DFT results

With r2SCAN+rVV10, we obtain for I-42d AgInTe2(110) on P-1 Te3SeO8(001) a work of separation of 0.31 J/m², a shortest distance across of 2.25 Å and an interface dipole of 0.91 eV.